crystal, space group, system, functional, remark, result
tetragonal Mg14InBi, P4/mmm, "neutral interstitial Mg (Mg_i), 32-atom cell", r2SCAN, -, electronic density of states near the Fermi level (within about 0.4 eV) 0.384 states/eV per atom
YScO3, Ibca, "O vacancy, site 16f at 0.12 0.11 0.16", r2SCAN with HSE06 band edges, further charges may be stable, zero-phonon line (ZPL) for hole capture at q = +1 3.24 eV; average phonon energy for hole capture in charge state +1 51 meV